Formula  Symmetry  Case  Functional  Remark  Result
CaPtGe$_3$  I4mm, #107  -  r2SCAN  -  N(E$_F$) with SOC 0.27 per eV per atom
Rb$_2$Cd$_3$In  Pmma, #51  -  r2SCAN  -  rms Fermi velocity 5.80 10⁵ m/s; plasma energy along the a direction 3.66 eV; plasma frequency along the b axis 2.90 eV; c-axis plasma frequency 3.02 eV
(0001)-oriented rosiaite-type manganese(II) antimonate surface  -  terminated by a half-occupied layer of Mn over 3 O  r2SCAN+U  -  displacement of surface manganese atoms away from the middle of the slab -0.75 Å
ScCu4Zn2  I4/mmm  -  r2SCAN  -  main component V$_{zz}$ of the EFG tensor at Sc -1.10 ×10²¹ V/m²; Sc-site field-gradient asymmetry parameter 0.00; abs(C$_Q$) for Sc 5.86 MHz; highest Sc NQR frequency 1.26 MHz; main component V$_{zz}$ of the EFG tensor at Cu 1.62 ×10²¹ V/m²; Cu-site field-gradient asymmetry parameter 0.37
Cu3Sb0.125As0.875S4  I-42m  random alloy  r2SCAN  -  mixing enthalpy ΔH$_{mix}$ 1.1 meV atom⁻¹; regular-solution interaction parameter 0.083 eV per shared site; density ρ 4.54 g/cm³; excess volume relative to Vegard's law 0.0 %
Ba$_2$(C$_2$O$_4$)$_2$·7H$_2$O  C2/c, #15  -  r2SCAN+rVV10  -  band gap pressure coefficient 3.2 meV/GPa; calculated band-gap deformation potential dE_g/d ln V -0.12 eV; calculated logarithmic volume derivative of the minimum direct bandgap -0.33 eV; bulk modulus of elasticity 37.9 GPa
glassy TiO$_2$  -  Ba$_{Ti}$ center, mean over sites  HSE06  this method failed its lab check; a learned potential made the glass  (−/0) charge transition level above the VBM 2.59 eV; (−/0) charge transition level below the CBM 1.65 eV; (2−/−) charge transition level above the VBM 1.20 eV; (2−/−) charge transition level below the CBM 3.04 eV; (2−/0) charge transition level above the VBM 1.89 eV; (2−/0) charge transition level below the CBM 2.35 eV
YNi$_2$P$_2$  P4/nmm, #129  -  r2SCAN  -  electronic DOS in a window of about ±0.2 eV centered on the Fermi energy 0.320 states/eV per atom
Cu3Ag  P21/m  -  r2SCAN  -  main component V$_{zz}$ of the EFG tensor at Ag -0.79 ×10²¹ V/m²; Ag-site field-gradient asymmetry parameter 0.64
cesium hexachloroprotactinate(IV)  Fm$\bar{3}$m, #225  -  r2SCAN+rVV10  -  energy above the ground-state hull 11 meV atom⁻¹; crystal binding energy relative to isolated atoms 4.23 eV atom⁻¹; density ρ 4.01 g/cm³; formation energy per atom including spin-orbit coupling -2.422 eV atom⁻¹
NbFe$_4$Ir  F$\bar{4}$3m, #216  -  r2SCAN  -  stiffness matrix element C$_{11}$ 297 GPa; stiffness matrix element C$_{12}$ 154 GPa; stiffness matrix element C$_{44}$ 112 GPa
BaSrYSbO6  F-43m  -  r2SCAN  -  abs(C$_Q$) for O 3.65 MHz; highest O NQR frequency 1.08 MHz
SnTe$_2$S$_6$  C2/m, #12  -  r2SCAN+rVV10  -  energy above the ground-state hull 63 meV atom⁻¹; crystal binding energy relative to isolated atoms 3.10 eV atom⁻¹; density ρ 4.29 g/cm³; formation energy per atom including spin-orbit coupling -0.100 eV atom⁻¹
CuAuIn  Imma, #74  -  r2SCAN  -  g(E$_F$) 0.29 per eV per atom
Mg$_4$PdIn$_2$  Cmmm, #65  -  r2SCAN  -  g(E$_F$) 0.28 per eV per atom
Dy$_2$Zn(SO$_4$)$_2$(TeO$_3$)$_2$  P$\bar{1}$, #2  -  r2SCAN  -  stiffness matrix element C$_{11}$ 115 GPa; stiffness matrix element C$_{12}$ 23.9 GPa; stiffness matrix element C$_{13}$ 40.1 GPa; stiffness matrix element C$_{22}$ 108 GPa; stiffness matrix element C$_{23}$ 37.1 GPa; stiffness matrix element C$_{33}$ 82.8 GPa